Calculated properties

## Sc2GaF9 in P-3m1
GW (G₀W₀@r2SCAN) results
calculated band gap: 11.7 eV

## Al4SiC4 in P63mc
DFT (r2SCAN) results
ratio of bulk to shear moduli (K/G): 1.33
longitudinal sound velocity vL: 10.9 km s⁻¹
transverse wave speed cT: 6.69 km s⁻¹
average sound velocity: 7.38 km s⁻¹
θD: 982 K
minimum lattice thermal conductivity κ_min: 2.7 W/m·K

## Ba2ScO3Cl in P4/nmm
r2SCAN+D3(BJ)-ATM results
lowest q = 0 optical phonon frequency ν_opt (minus sign if imaginary): 43.41 1/cm
average ε∞: 3.785
static refractive index n(0) averaged over directions: 1.946
signed birefringence (nε − nω): -0.007

## Cu8SiSe6 in Pmn21, V_Si, Δμ at the growth limit of lowest defect ΔHf
r2SCAN with HSE06 band edges results
remark: By its imaginary polar vibration the perfect crystal would distort at 0 K, and these numbers are for the undistorted form
formation energy (charge -4, Fermi level at VBM): 4.54 eV